Calculated properties

Mg₆ZrO₈ [Fm-3m], point defect Oᵢ by r2SCAN with HSE06 band edges (remark: further charges may be stable; The perfect crystal gains by a distortion that a defect or a carrier set off in another calculation, so it is probably unstable at 0 K, and these numbers are for the undistorted form) → transition level above valence band (0/-1) 1.98 eV, transition level below conduction band (0/-1) 4.23 eV, transition level above valence band (-1/-2) 3.75 eV, transition level below conduction band (-1/-2) 2.47 eV